First-principles data

When tetragonal BaMgIr (P4/nmm) is calculated with r²SCAN, the net magnetic moment μ is 0.00 μ_B/atom.